Simulation summary

Compound	Symmetry	System	Method	Result
monoclinic Bi₄La₃Sr	P2/c	-	r2SCAN+rVV10	energy above the convex hull 54 meV per atom; E_coh 4.28 eV atom⁻¹; electronic density of states at the Fermi level N(EF) 0.59 per eV per atom; unrenormalized Sommerfeld coefficient γ0 11.04 mJ/(mol K²); crystal density 7.52 g/cm3; ΔEf with SOC -1.206 eV atom⁻¹
tetragonal AuRuTa (110)	I4mm	film 7.0 angstroms in thickness	PBEsol+DMFT	coefficient of the T-linear term in the electronic heat capacity 5.406 mJ/(mol K²)
hexagonal Ga₂Ni₄TaSc	P-6m2	-	PBEsol+DMFT	coefficient of the T-linear term in the electronic heat capacity 13.640 mJ/(mol K²)
orthorhombic Al₂GaPdLa	Imm2	-	DFT-r2SCAN	energy above the convex hull 66 meV per atom; E_coh 4.36 eV atom⁻¹; electronic density of states at the Fermi level N(EF) 0.44 per eV per atom; unrenormalized Sommerfeld coefficient γ0 5.25 mJ/(mol K²); crystal density 6.04 g/cm3
Nb2Al	I4/mmm	-	PBEsol+DMFT	coefficient of the T-linear term in the electronic heat capacity 9.756 mJ/(mol K²)
orthorhombic Ag₂Cu₂Rh₃	Cmcm	-	PBEsol+DMFT	coefficient of the T-linear term in the electronic heat capacity 21.868 mJ/(mol K²)
monoclinic Ir₃MnNb₂	P2/m	-	PBEsol+DMFT	coefficient of the T-linear term in the electronic heat capacity 29.772 mJ/(mol K²)
ZrCoIrAl	F-43m	-	DFT-r2SCAN	energy above the convex hull 0.0 meV per atom; E_coh 6.10 eV atom⁻¹; electronic density of states at the Fermi level N(EF) 0.29 per eV per atom; unrenormalized Sommerfeld coefficient γ0 2.68 mJ/(mol K²); crystal density 10.14 g/cm3; ΔEf with SOC -0.807 eV atom⁻¹
cubic AlCr₄Mo	F-43m	-	PBEsol+DMFT	coefficient of the T-linear term in the electronic heat capacity 10.662 mJ/(mol K²)
cubic GaCoGe	F-43m	-	DFT-r2SCAN	lowest zone-center optical phonon frequency (negative if imaginary) 179.0 cm^-1; direction-averaged CLTE at 300 K 12.93 ppm/K; Grüneisen γ(300 K) 1.992; Cp (300 K) 73.59 J/(mol K); S(298.15 K) 102.09 J/(mol K)
La6SnBi5	C2/m	-	r2SCAN+rVV10	energy above the convex hull 50 meV per atom; E_coh 4.66 eV atom⁻¹; electronic density of states at the Fermi level N(EF) 0.49 per eV per atom; unrenormalized Sommerfeld coefficient γ0 14.0 mJ/(mol K²); crystal density 7.65 g/cm3; ΔEf with SOC -1.207 eV atom⁻¹
RhTi4S8	C2/m	-	DFT-r2SCAN	energy above the convex hull 0.0 meV per atom; E_coh 5.11 eV atom⁻¹; electronic density of states at the Fermi level N(EF) 0.46 per eV per atom; unrenormalized Sommerfeld coefficient γ0 14.2 mJ/(mol K²); crystal density 3.96 g/cm3